DFT results

Compound	Space group	Case	Method	Remark	Result
TiNiSi4	R-3m	-	PET-OMat-S (machine-learned potential)	-	lowest optical-branch frequency at the BZ center (negative for an imaginary mode) 158.9 cm-1
LaZn<sub>2</sub>GaAl intermetallic	Imm2, No. 44	-	MACE-MPA-0 (machine-learned potential)	-	bulk modulus K 71 GPa
bismuth titanate	Pc, No. 7	Ti<sub>i</sub>	r2SCAN with HSE06 band edges	further charges may be stable	(+4/+3) defect level above the top of the valence band 2.90 eV; (+4/+3) defect level below the bottom of the conduction band 0.93 eV; (+3/+2) defect level above the top of the valence band 2.93 eV; (+3/+2) defect level below the bottom of the conduction band 0.90 eV
Zn3SSe2	I-4m2	-	GGA-PBEsol	-	lowest optical-branch frequency at the BZ center (negative for an imaginary mode) 64.87 cm-1; average κ<sub>L</sub> at room temperature 15.95 W m-1 K-1; κ<sub>ph</sub>(300 K) perpendicular to the c axis 16.81 W m-1 K-1; average κ<sub>L</sub> at room temperature (isotopically pure) 16.64 W m-1 K-1